First-principles data

Compound & Space group & Functional & Result \\
\hline
triclinic Cl6 Cu1 Rb1 Sb1 & P1, no. 1 & r²SCAN+U+rVV10 & shortest Cu–Cl bond length 2.24 Å; shortest Sb–Cl bond length 2.44 Å; shortest Rb–Cl bond length 3.14 Å \\
monoclinic Br5 Ga1 Zr1 & C2/c, no. 15 & r²SCAN+rVV10 & shortest Zr–Br bond length 2.59 Å; shortest Ga–Br bond length 2.93 Å \\
orthorhombic Co6 Ir1 Ni5 & Cmmm, no. 65 & r²SCAN & first-neighbor distance r(Ni–Ni) 2.40 Å; first-neighbor distance r(Co–Co) 2.44 Å; shortest Co–Ni bond length 2.45 Å; shortest Ni–Ir bond length 2.51 Å \\
rhombohedral Br6 Na2 Rb1 U1 & R3, no. 146 & r²SCAN+U & shortest Na–Br bond length 2.92 Å; shortest U–Br bond length 2.93 Å; shortest Rb–Br bond length 3.34 Å \\
Nb5Te & Cmmm & r²SCAN & first-neighbor distance r(Nb–Nb) 2.86 Å; shortest Nb–Te bond length 2.89 Å \\